## FrAu$_3$S$_2$ in C2
HSEsol results
magnetic moment per formula unit: 0.00 μB

## pyrite-type CoSe$_2$
r2SCAN+rVV10 results
magnetic moment: 1.00 μB/formula unit